Task: estimate the r2SCAN+rVV10 result for Na3TlF6 in R3.
Answer: magnetic moment 0.00 μB/formula unit

Q: What does DFT-LDA give for spinel ZnCr2Se4?
A: The magnetic moment is 6.0 μB/formula unit.

Task: estimate the r2SCAN+U result for Na2Fe(SO4)F3 in P21/m.
Answer: magnetic moment 0.00 μB/formula unit

Task: estimate the r2SCAN+rVV10 result for TlCuHfTe3 in P21/m.
Answer: magnetic moment 0.00 μB/formula unit

Q: What does r2SCAN+U give for TlBaCuO2 in Pnma?
A: The magnetic moment is 0.00 μB/formula unit.

Task: estimate the r2SCAN meta-GGA result for Ni3AlH in Pm-3m.
Answer: magnetic moment 0.00 μB/formula unit

Task: estimate the r2SCAN+U result for LaCe(AsO4)2 in I-4m2.
Answer: magnetic moment 1.00 μB/formula unit

Task: estimate the r2SCAN meta-GGA result for Fe5CoNi in Cm (remark: another spin order may be lower).
Answer: magnetic moment 16.61 μB/formula unit

Task: estimate the GGA-PBE result for Ta5In3 in P4/mmm.
Answer: magnetic moment 0.00 μB/formula unit

Q: What does r2SCAN+rVV10 give for LiLa3Te4 in I4/mmm?
A: The magnetic moment is 0.00 μB/formula unit.

Task: estimate the r2SCAN+rVV10 result for HfZrO2S2 in R3m.
Answer: magnetic moment 0.00 μB/formula unit

Q: What does r2SCAN meta-GGA give for LiAuAs in F-43m?
A: The magnetic moment is 0.00 μB/formula unit.

Task: estimate the GGA-PBEsol result for CrNi3 in Pmmm (remark: doubtful).
Answer: magnetic moment 0.39 μB/formula unit

Q: What does r2SCAN+U give for Ni2O(PO4) in I41/amd?
A: The magnetic moment is 3.00 μB/formula unit.

Q: What does r2SCAN+rVV10 give for C8H7Co2O6P in Cc?
A: The magnetic moment is 0.00 μB/formula unit.

Q: What does r2SCAN meta-GGA give for ScHf4N4 in I4/m?
A: The magnetic moment is 0.00 μB/formula unit.

Q: What does r2SCAN meta-GGA give for CdZn3S4 in Pmn21?
A: The magnetic moment is 0.00 μB/formula unit.

Q: What does r2SCAN+rVV10 give for orthorhombic YTiO3?
A: The magnetic moment is 1.0 μB/formula unit.

Task: estimate the r2SCAN+rVV10 result for Rh2InAl in Fm-3m.
Answer: magnetic moment 0.00 μB/formula unit

Task: estimate the r2SCAN+rVV10 result for CaIn2Bi in P4/mmm.
Answer: magnetic moment 0.00 μB/formula unit

Task: estimate the r2SCAN meta-GGA result for Cu2Zn2O3 in I41/amd.
Answer: magnetic moment 0.00 μB/formula unit

Task: estimate the rVV10 result for TlAgSe2 in P-31m.
Answer: magnetic moment 0.00 μB/formula unit

Task: estimate the r2SCAN+rVV10 result for LiBa4B3N6 in Im-3m.
Answer: magnetic moment 0.00 μB/formula unit

Q: What does r2SCAN+U give for TiTaO3 in Pmmn (remark: the magnetic order is undecided)?
A: The magnetic moment is 0.5 μB/formula unit.

Q: What does r2SCAN+U+rVV10 give for CoSnO4 in Cmcm?
A: The magnetic moment is 0.00 μB/formula unit.

Q: What does optB88-vdW give for Heusler Ni2HfAl?
A: The magnetic moment is 0.00 μB/formula unit.

Q: What does r2SCAN meta-GGA give for KCr2SbO6 in P6322?
A: The magnetic moment is 0.00 μB/formula unit.

Q: What does GGA-PBEsol give for BaCaRuBO6 in F-43m (remark: not the ground state)?
A: The magnetic moment is 1.14 μB/formula unit.

Q: What does optPBE-vdW give for RhCu2 in Fd-3m (remark: another spin order may be lower)?
A: The magnetic moment is 0.54 μB/formula unit.

Task: estimate the GGA-PBEsol result for SrCaZrVO6 in F-43m (remark: another spin order may be lower).
Answer: magnetic moment 0.99 μB/formula unit

Task: estimate the r2SCAN meta-GGA result for LiPmCu2As2 in P-3m1 (remark: 4f moments left out).
Answer: magnetic moment 0.00 μB/formula unit

Task: estimate the r2SCAN+rVV10 result for Zn2AlPS2 in Imm2.
Answer: magnetic moment 0.00 μB/formula unit